Simulation summary

Within PBEsol+DMFT at 600 K with a fixed double counting, the titanium germanide Ti5Ge4 in Pnma, no. 62 is found to have a proportion of states on the magnetic ions at the poorer edge of the DMFT band gap, defined as 0 if the gap is absent or set by a broad band of 0.00 % and an electronic heat capacity coefficient by DMFT of 14.4 mJ/(mol K²). Within r2SCAN+DMFT at 600 K with a fixed double counting, the niobium vanadium carbide Nb2VC2 in R-3m, no. 166 (double counting: fixed, bands: r2scan, kelvin: 600) is found to have a proportion of states on the magnetic ions at the poorer edge of the DMFT band gap, defined as 0 if the gap is absent or set by a broad band of 0.00 % and an electronic heat capacity coefficient by DMFT of 5.15 mJ/(mol K²). Within PBEsol+DMFT at 600 K with a fixed double counting, Ti4ZnN2 in Cmcm is found to have a proportion of states on the magnetic ions at the poorer edge of the DMFT band gap, defined as 0 if the gap is absent or set by a broad band of 0.00 % and an electronic heat capacity coefficient by DMFT of 7 mJ/(mol K²). Within r2SCAN+DMFT at 600 K with a fixed double counting, Co3Pt2Cu3 in P4mm (double counting: fixed, bands: r2scan, kelvin: 600) is found to have a proportion of states on the magnetic ions at the poorer edge of the DMFT band gap, defined as 0 if the gap is absent or set by a broad band of 0.00 % and an electronic heat capacity coefficient by DMFT of 75.2 mJ/(mol K²). Within PBEsol+DMFT at 600 K with a fixed double counting, the scandium titanium nitride ScTi3N4 in Cmmm, no. 65 is found to have a proportion of states on the magnetic ions at the poorer edge of the DMFT band gap, defined as 0 if the gap is absent or set by a broad band of 0.00 % and an electronic heat capacity coefficient by DMFT of 8.96 mJ/(mol K²). Within r2SCAN+DMFT at 600 K with a fixed double counting, the tantalum aluminum carbide Ta2Al4C5 in R-3m, no. 166 is found to have a proportion of states on the magnetic ions at the poorer edge of the DMFT band gap, defined as 0 if the gap is absent or set by a broad band of 0.00 % and an electronic heat capacity coefficient by DMFT of 3.69 mJ/(mol K²). Ti3Mn4Al in P4/mmm (double counting: fixed, bands: pbesol, kelvin: 600) was studied in PBEsol+DMFT at 600 K with a fixed double counting, where its proportion of states on the magnetic ions at the poorer edge of the DMFT band gap, defined as 0 if the gap is absent or set by a broad band equals 0.00 % and its electronic heat capacity coefficient by DMFT equals 80.0 mJ/(mol K²). the titanium indium carbide Ti4In2C in I4_1/amd, no. 141 was studied in r2SCAN+DMFT at 600 K with a fixed double counting, where its proportion of states on the magnetic ions at the poorer edge of the DMFT band gap, defined as 0 if the gap is absent or set by a broad band equals 0.00 % and its electronic heat capacity coefficient by DMFT equals 23.17 mJ/(mol K²).